Crystal; Space group; System; Method; Surface electron affinity χ [eV]
AgAl3As2Te2(001) slab; P-4m2; terminated by a half layer of Ag over Te, from the bulk band edges; HSE06 hybrid DFT; 3.14
monoclinic digallium triselenide(010) slab; -; terminated by Se over GaSe, from the bulk band edges; HSE06 hybrid DFT; 3.83
CaZn2P2; P-3m1; (10-11) surface, ending in Zn over P, from the bulk band edges; r2SCAN meta-GGA; 2.82
Ba2FeO4(010) slab; P2_1/c; terminated by BaO over BaO, from the bulk band edges; HSE06 hybrid DFT; 2.09